Calculated properties

Hg₂Tl₆Te₃ (P-1) by r²SCAN+rVV10 => occupied Te 5s band centre relative to E_F -11.10 eV, electron occupation of the 5p subshell per tellurium atom 4.4, occupied Te 5p band centre relative to E_F -2.40 eV
Na3Cr2MoO6 (C2/m) by r²SCAN+U => E_VBM − E_VBM(opposite spin) 0.42 eV, absolute difference between majority- and minority-spin CBM energies 0.85 eV